Calculated properties

With r2SCAN shifted to the HSE06 gap, we obtain for Ca₂GeAs₂ (P2₁/c, monoclinic) a computed onset above band gap of 0.32 eV, an onset of direct absorption at 10 per μm of 1.65 eV, a direct absorption at 589 nm of 25 per μm and an efficiency of an ideal solar cell 0.5 μm thick by direct absorption of 21.2 %.
Calculations on C₁₆H₁₆CuN₂O₅ (P1̄, triclinic) with r2SCAN+rVV10 yield an elastic constant (C11) of 19.1 GPa, an elastic constant (C12) of 11.0 GPa, an elastic constant (C13) of 7.8 GPa, an elastic constant (C22) of 27.4 GPa, an elastic constant (C23) of 16.1 GPa and an elastic constant (C33) of 32.8 GPa.
With r2SCAN+rVV10, we obtain for Ba₈AuP₅ (I4̄, tetragonal) a net magnetic moment of 0.00 μB per atom.
With r2SCAN+rVV10, we obtain for Cs₅AgBi₂ (R3̄m, rhombohedral) an electrons per atom (filled shells, Cs 5p) of 6.0, a band centre from the valence band top (filled shells, Cs 5p) of -10.07 eV, an electrons per atom (filled shells, Ag 4d) of 9.9, a band centre from the valence band top (filled shells, Ag 4d) of -4.10 eV, an electrons per atom (filled shells, Bi 6s) of 1.8 and a band centre from the valence band top (filled shells, Bi 6s) of -9.46 eV.
Calculations on wurtzite InSb with r2SCAN+rVV10 yield a mean linear thermal expansion (1000 K) of 5.4 ppm/K and a mean linear thermal expansion (1300 K) of 5.4 ppm/K.
With HSE06 + SOC, we obtain for α-SnS a undoped Seebeck coefficient (a, 600 K) of -52 μV/K, a undoped Seebeck coefficient (a, 900 K) of -36 μV/K, a undoped Seebeck coefficient (b, 600 K) of 216 μV/K, a undoped Seebeck coefficient (b, 900 K) of 158 μV/K, a undoped Seebeck coefficient (c, 600 K) of -544 μV/K and a undoped Seebeck coefficient (c, 900 K) of -428 μV/K.
Calculations on LaIr₄In (F4̄3m, cubic) with r²SCAN yield a states at Fermi level with spin-orbit coupling of 0.98 per eV per atom.
With Stillinger-Weber (force field), we obtain for Cd₂SeS (P3m1, trigonal) (SL with (m, n) = (1, 1)) a volume of 26.2 Å³ per atom.